Computed values

1. Ba2Ag3Sn5 (P-4m2): r²SCAN Im ε_inter at ħω = 3 eV 12, Im ε_inter at ħω = 5 eV 5.1
2. Pd₉Al₂Bi (No. 123): r²SCAN Im ε_inter at ħω = 0.5 eV 56, Im ε_inter at ħω = 0.75 eV 42, Im ε_inter at ħω = 1 eV 34, Im ε_inter at ħω = 1.25 eV 44, Im ε_inter at ħω = 1.5 eV 40, Im ε_inter at ħω = 2 eV 31
3. SrGa₂Ge₂ (No. 164): r²SCAN Im ε_inter at ħω = 3 eV 26, Im ε_inter at ħω = 5 eV 10
4. SrPdSi (No. 198): r²SCAN Im ε_inter at ħω = 0.5 eV 26, Im ε_inter at ħω = 0.75 eV 37, Im ε_inter at ħω = 1 eV 32, Im ε_inter at ħω = 1.25 eV 23, Im ε_inter at ħω = 1.5 eV 16, Im ε_inter at ħω = 2 eV 18